Simulation summary

Formula & Space group & Method & Remark & Result \\
\hline
Al₃Ti & Cmmm & PET-OMAD-S (machine-learned potential) & - & unit cell volume (Z = 2) 126.8 Å³; volume per atom 15.84 Å³ \\
ZrN & P6₃/mmc & TPSS & - & unit cell volume 56.79 Å³; number of atoms in the cell 4 \\
Rh₂MnSe₄ & Fd3̄m & r²SCAN & - & unit cell volume (56 atoms) 1163 Å³ \\
Sn₅Si₆ & C2/c & PET-OMat-S (machine-learned potential) & - & unit cell volume 984.9 Å³; number of formula units Z 4 \\
VFe4AlSi2 & R-3m & r²SCAN & - & unit cell volume (hexagonal axes) 256.1 Å³; number of atoms in the cell 24 \\
rhombohedral UCaO₄ & - & PBE & - & unit cell volume (hexagonal axes) 234.0 Å³; number of formula units Z 3 \\
AlGaSbBi & I2₁2₁2₁ & r²SCAN0 & - & unit cell volume (16 atoms) 478.7 Å³ \\
B₂S₃ & P3₁21 & LDA & - & unit cell volume (Z = 3) 250.1 Å³; volume per atom 16.68 Å³ \\
NbFr₂Cl₆ & Fm3̄m & r²SCAN+rVV10 & - & unit cell volume 1117 Å³; number of atoms in the cell 36 \\
TaTiBaNaO₆ & F4̄3m & HSE06 & - & unit cell volume 495.6 Å³; number of atoms in the cell 40 \\
β-tin Si & I41/amd & LAK & - & unit cell volume (4 atoms) 59.73 Å³ \\
Sc₄MgYbO₈ & F4̄3m & PBE & - & unit cell volume (56 atoms) 723.0 Å³ \\
Al₄Ir₄V₄Pr & I4/mmm & PBE & - & unit cell volume 417.3 Å³; number of atoms in the cell 26; volume per atom 16.05 Å³ \\
Ru₄V₃Zr & Im3̄m & r²SCAN & - & unit cell volume 231.2 Å³; number of formula units Z 2 \\
Sc3Pt2Au & P4/mmm & r²SCAN & - & unit cell volume (Z = 1) 109.5 Å³ \\
ordered IrAsTe₀.₇₅Se₀.₂₅ & R3 & PBEsol & - & unit cell volume (hexagonal axes, 36 atoms) 686.8 Å³; volume per atom 19.08 Å³ \\
Zn3CdIn2P2N8 & P1 & HSE06 & - & unit cell volume 191.3 Å³; number of atoms in the cell 16 \\
VCs₂I₅Br & I4mm & SevenNet-0 (machine-learned potential) & doubtful: it relaxed to a cell whose proportions differ from the given one's by over 8% & unit cell volume 821.9 Å³; number of formula units Z 2; volume per atom 45.66 Å³ \\
RhNb₂Ta₃ & P4/mmm & MACE-MPA-0 (machine-learned potential) & - & unit cell volume 105.4 Å³; number of formula units Z 1 \\
ZrTiCr2N4 & P2/m & PBEsol & - & unit cell volume (8 atoms) 75.91 Å³; volume per atom 9.489 Å³ \\
Cu₆RhMg₁₂ & Im3̄ & r²SCAN & - & unit cell volume (Z = 2) 660.1 Å³; volume per atom 17.37 Å³ \\
Ga₅P₂As₂Sb & R3m & GFN1-xTB (tight binding) & - & unit cell volume (hexagonal axes) 729.4 Å³; number of formula units Z 3 \\
Pt₂I₃Br₂Cl & P1 & PET-OMat-S+D3(BJ) (machine-learned potential) & - & unit cell volume 472.5 Å³; number of formula units Z 2 \\
SnTa₈Ti & R3m & r²SCAN & - & unit cell volume (hexagonal axes) 545.1 Å³; number of atoms in the cell 30; volume per atom 18.17 Å³ \\